First-principles data

According to PBE0@PBE, an ultrathin sheet of InS (bilayer, 180° twist, S above a hollow site) has a theoretical bandgap of 2.70 eV. At the r2SCAN+rVV10 level, tetragonal Mn6YGe2 in I4/mmm, no. 139 shows a ΔH_f of -0.32 eV per atom. According to PBEsol+DMFT at 600 K, rhombohedral MnHPO3 in R-3, no. 148 (double counting: following, kelvin: 600) has a percentage of magnetic-ion-derived states at the poorer edge of the DMFT gap E_g, reported as 0 if E_g is zero or set by a wide band of 63 % and a site-averaged persistent magnetic moment μ_Mn in DMFT of 4.9 μB. According to EAM (force field), tetragonal Pb2AuZr in P4/nmm, no. 129 (remark: doubtful: it relaxed to a cell whose proportions differ from the given one's by over 8%) has a wavenumber of the lowest-lying optical phonon at the Brillouin zone centre (negative if imaginary) of 37.69 cm-1. At the PET-OMat-S (machine-learned potential) level, hexagonal AlSrGe in P-6m2, no. 187 shows an average volume per atom of 25.8 A^3/atom. According to r²SCAN, orthorhombic IrGdSi in Pnma, no. 62 has a shear elastic modulus of 67 GPa and a Young's modulus of 174 GPa. At the r2SCAN+U level, hexagonal Fe2O3 in P6_3/mmc, no. 194 shows a J_s of 0.00 T and a FM stabilisation energy against the most favourable competing order of -203 meV per magnetic atom. When Fe2O3 (γ (maghemite)) is measured, the saturation magnetisation is 0.503 T (0 K). According to LDA (VWN), an ultrathin sheet of In2Te3 (double layer, interlayer rotation 180°, Te–Te eclipsed across the interface) has a DOS within ~0.2 eV of E_F of 0.467 states/eV per atom. At the GGA-PBEsol level, D022 TiAl3 in I4/mmm (+0.75% biaxial strain in the (001) plane) shows an ε_⊥ (normal to the (001) plane) of -0.303 %. According to GGA-PBEsol, hexagonal diamond Si has a polycrystalline longitudinal sound velocity of 8.655 km s⁻¹, a transverse acoustic velocity v_T in polycrystalline form of 5.093 km s⁻¹ and an elastic Debye temperature θ_D of 619.0 K. Experimentally, Si (Fd-3m) has a longitudinal speed of sound of 9 km/s (293 K) and a transverse speed of sound of 5.32 km/s (298 K, quasi-isotropic). Experimentally, Si (phase not stated) has a Debye temperature of 645 K (low temperature limit). According to r²SCAN, cubic Al7Cu16Zr6 in Fm-3m, no. 225 has a density of 6.97 g/cc, an E_hull (compound itself excluded from the hull) of -35 meV/atom, a cohesive energy of the solid of 4.58 eV per atom and an electronic DOS g(E_F) of 0.39 per eV per atom. According to r²SCAN, cubic CoFe4Zr in F-43m, no. 216 has a net magnetization of 1.82 μ_B/atom. At the GGA-PBEsol level, monoclinic ordered Hf0.5Zr0.5SiO4 in P2, no. 3 shows a ΔH_f of -3.02 eV per atom. According to r²SCAN, orthorhombic In2RhCa in Cmcm, no. 63 has a net magnetization of 0.00 μ_B/atom. According to GGA-PBEsol, tetragonal TaTiB2 in P4/mmm, no. 123 (same cell size and shape as TiTaC2) has a mean distance to the closest neighbouring atom of 2.179 Å and an average B-site bond length (6 nearest neighbors) of 2.187 Å. At the GGA-PBEsol level, Au2PdIn in P3m1 (remark: without LO-TO splitting) shows a highest-frequency Γ mode without LO–TO splitting of 203 cm-1.